We ran Boltzmann equation in r2SCAN+U on O12TeW3 (P1) and found that its coherence fraction κ_C/κ_L at 300 K (r2SCAN+U, BTE) is 3.88 %, its ratio of maximum to minimum directional lattice thermal conductivity at 300 K from the Boltzmann transport equation with r2SCAN+U is 1.22, its lowest directional κ_L at 300 K (r2SCAN+U, phonon BTE) is 10.59 W m⁻¹ K⁻¹, its mean phonon Γ/ω at 300 K (r2SCAN+U BTE) is 1.46 % and its average lattice thermal conductivity at 300 K from the Boltzmann transport equation with r2SCAN+U is 11.63 W m⁻¹ K⁻¹.